First-principles data

## amorphous MgO–SiO2–Al2O3 (61.3 mol% MgO, 31.2 mol% SiO2, 7.5 mol% Al2O3)
r²SCAN results
remark: a learned potential made the glass
formation energy: -2.938 eV/atom

## ScPtAg (space group Cmcm)
r²SCAN results
bandwidth of hyperbolic dispersion: 0.00 eV
average interband ε₂ between 800 and 2500 nm: 25

## tetragonal PbSbSe2F (space group P4/nmm)
r²SCAN+rVV10 shifted to the HSE06 gap results
refractive index in the long-wavelength limit: 5.63
high-frequency dielectric constant: 31.7
long-wavelength birefringence: 3.433
double refraction for 589 nm light: 0.869
direct-transition absorption onset at α = 1 × 10⁴ cm⁻¹: 0.38 eV

## monoclinic Ag2Sb2Se5S (space group Cm)
AM05 results
electronic DOS in a window of about ±0.4 eV centered on the Fermi energy: 0.447 states/eV per atom
mixing energy relative to AgSbSe3 and AgSbS3 in the C2/m structure: 5.724 meV per atom

## alpha-cristobalite GaPO4
r²SCAN results
electron effective mass for density of states calculations: 0.53 m0
conduction-band effective DOS at 300 K: 9.6e+18 cm^-3
E_CB2 − E_CB1: 2.45 eV
hole effective mass mp*: 6.1 m0
valence-band density-of-states effective mass: 7.0 m0
effective density of states for holes at T = 300 K: 4.7e+20 cm^-3

## orthorhombic Ga2Te2S (space group Imm2)
r²SCAN and r²SCAN+rVV10 results
remark: signs depend on the cell's orientation
purely electronic Pockels coefficient r51: 4.01 pm/V
purely electronic Pockels coefficient r13: 3.48 pm/V
purely electronic Pockels coefficient r23: -3.37 pm/V
purely electronic Pockels coefficient r42: -3.85 pm/V
purely electronic Pockels coefficient r33: 1.68 pm/V

## tetragonal Ca3Co4Si4 (space group I-42m)
GGA-PBEsol results
electronic DOS in a window of about ±0.4 eV centered on the Fermi energy: 0.536 states/eV per atom

## orthorhombic RbNaCu2F6 (space group Pmmm)
r²SCAN+U results
ΔHf: -2.31 eV/atom

## β-La2WO6 (space group P212121), La on W's site, site 4a at 0.04 0.38 0.13
DD-RSH-CAM results
E(3−/−) - E_VBM: 2.78 eV
E_CBM - E(3−/−): 3.01 eV

## Ba3CaIr2O9 (space group P-3m1)
r²SCAN results
barium 5p occupation number per atom: 5.9
barycentre of the filled part of the Ba 5p band referenced to the Fermi energy: -11.95 eV
iridium 5d occupation number per atom: 6.3
barycentre of the filled part of the Ir 5d band referenced to the Fermi energy: -4.67 eV
oxygen 2p occupation number per atom: 5.1
barycentre of the filled part of the O 2p band referenced to the Fermi energy: -3.54 eV

## monoclinic TaNb2N (space group C2/m)
HSE results
lowest optical phonon frequency at Γ (imaginary shown as negative): 132.6 cm-1

## hexagonal LiI
r²SCAN+rVV10 results
mean on-site force constant Φii of Li: 33 N/m
mean on-site force constant Φii of I: 42 N/m